Simulation summary

We ran HSEsol on FeCo2Ni2 (space group R3m) ((0001)-plane biaxial strain: +1.5%, cell clamped out of plane) (remark: doubtful: the cells may be in different spin or electronic states, so their differences needn't come from the stated change) and found that its magnetic moment per atom is 1.7 Bohr magnetons per atom.
When CoCu (space group P-3m1) is calculated with LDA, the magnetic moment per atom is 0.7 Bohr magnetons per atom.